Formula  Symmetry  Method  Volume of the unit cell (28 atoms) [Å³]
CaTi2InGa3  Fmm2  PBEsol  513.5